First-principles data

Cs3 Dy3 S8 Zr1 (R3̄m, #166) was studied in r²SCAN+rVV10, where its distance to the next valence band equals 0.00 eV.
Within r²SCAN+rVV10, MgZnSe2 (P3m1) is found to have a distance to the next valence band of 0.00 eV.
Within r²SCAN+rVV10, P7 Rb1 (Pbcm, #57) is found to have a distance to the next valence band of 0.19 eV.
Within r2SCAN, N6 Na3 Nb1 Ta2 (C2/m, #12) is found to have a distance to the next valence band of 0.00 eV.
Within r2SCAN, Tl2GeF6 (P-3m1) is found to have a distance to the next valence band of 0.00 eV.
Cu1 Sc1 Se3 Sn1 (Pnma, #62) was studied in r2SCAN, where its distance to the next valence band equals 0.00 eV.
Br8 Ge1 Pb1 Sn2 (P2/m, #10) was studied in r²SCAN+rVV10, where its distance to the next valence band equals 0.37 eV.
Within r²SCAN+rVV10, Dy1 La2 Se6 Tl3 (C2/m, #12) is found to have a distance to the next valence band of 0.99 eV.
CsTlHfF6 (P312) was studied in r2SCAN, where its distance to the next valence band equals 1.37 eV.
Within r2SCAN, AgBO2 (Cc) is found to have a distance to the next valence band of 1.48 eV.
Br6 K1 Mg1 Tm1 (P3̄1c, #163) was studied in r²SCAN+rVV10, where its distance to the next valence band equals 0.00 eV.
Within r²SCAN+rVV10, Be1 Cd1 Te2 (Cm, #8) is found to have a distance to the next valence band of 0.20 eV.